Al2SSe2 [Imm2]
functional: DFT (LDA)
unit cell volume: 227.3 Å³
number of formula units Z: 2
volume per atom: 22.73 Å³

Ba3CaMg4P4H4 [I4mm]
functional: DFT (r2SCAN)
conventional cell volume (32 atoms): 671.9 Å³

KCaF3 (potassium calcium fluoride) [R-3c]
functional: r2SCAN0
cell volume (hexagonal axes, Z = 6): 496.5 Å³

MnNiCuSi (manganese nickel copper silicide) [F-43m]
functional: DFT (r2SCAN)
unit cell volume: 188.3 Å³
number of formula units Z: 4